Within r2SCAN, Sr2Pd3AsP2 (space group Immm) is found to have a real part of the dielectric function at 633 nm of 0.68 and an imaginary part of the dielectric constant at a wavelength of 633 nm of 10.